According to HSE06, tetragonal SrAuCuGe2 (I-4m2, No. 119) (remark: without LO-TO splitting) has a highest phonon wavenumber at q = 0 (without LO–TO splitting) of 222 1/cm. According to PBEsol, monoclinic ordered Lu2Se2.5S0.5 (Pm, No. 6) (remark: without LO-TO splitting) has a highest phonon wavenumber at q = 0 (without LO–TO splitting) of 286 1/cm. According to r2SCAN, orthorhombic Sr2Al2O5 (Ima2, No. 46) (remark: without LO-TO splitting) has a highest phonon wavenumber at q = 0 (without LO–TO splitting) of 879 1/cm. At the r2SCAN level, rhombohedral Ag3Bi3ZrS8 (R-3m, No. 166) (remark: has imaginary modes; without LO-TO splitting) shows a highest phonon wavenumber at q = 0 (without LO–TO splitting) of 295 1/cm. According to r2SCAN, tetragonal ordered Cs0.5Na0.5ZnP (P4mm, No. 99) (remark: without LO-TO splitting) has a highest phonon wavenumber at q = 0 (without LO–TO splitting) of 301 1/cm. According to r2SCAN, Ti2Ru3As2 (R3m) (remark: without LO-TO splitting) has a highest phonon wavenumber at q = 0 (without LO–TO splitting) of 288 1/cm. According to MACE-MPA-0 (machine-learned potential), cubic TaFe2In (Fm-3m, No. 225) (remark: without LO-TO splitting) has a highest phonon wavenumber at q = 0 (without LO–TO splitting) of 215 1/cm. At the LDA level, cubic AlNbO4 (F-43m, No. 216) (remark: without LO-TO splitting) shows a highest phonon wavenumber at q = 0 (without LO–TO splitting) of 1045 1/cm. According to SevenNet-l3i5 (machine-learned potential), rhombohedral Au2In2PbSb (R3m, No. 160) (remark: without LO-TO splitting) has a highest phonon wavenumber at q = 0 (without LO–TO splitting) of 113 1/cm. According to PET-OMat-S (machine-learned potential), Ti2TaSn (P4/mmm) (remark: without LO-TO splitting) has a highest phonon wavenumber at q = 0 (without LO–TO splitting) of 242 1/cm. At the PET-MAD-S 1.6 (machine-learned potential) level, monoclinic ordered Mg0.5Hg0.5Te0.5Se0.5 (Cm, No. 8) (remark: without LO-TO splitting) shows a highest phonon wavenumber at q = 0 (without LO–TO splitting) of 282 1/cm. At the PET-OMat-S (machine-learned potential) level, NiAs-type TiS (strained +3% in shear between [11-20] and [1-100]) (remark: without LO-TO splitting) shows a highest phonon wavenumber at q = 0 (without LO–TO splitting) of 367 1/cm. According to HISS, FeSi-type PtAl (under uniaxial strain of +3.6% in the [111] direction) (remark: without LO-TO splitting) has a highest phonon wavenumber at q = 0 (without LO–TO splitting) of 352 1/cm. At the r2SCAN+rVV10 level, rhombohedral ordered CdTe0.25S0.75 (R3m, No. 160) (remark: without LO-TO splitting) shows a highest phonon wavenumber at q = 0 (without LO–TO splitting) of 294 1/cm. According to vdW-DF2, PSeCl (P21/m) (remark: without LO-TO splitting) has a highest phonon wavenumber at q = 0 (without LO–TO splitting) of 332 1/cm. According to r2SCAN, monoclinic La3AuO6 (P2/m, No. 10) (remark: without LO-TO splitting) has a highest phonon wavenumber at q = 0 (without LO–TO splitting) of 629 1/cm.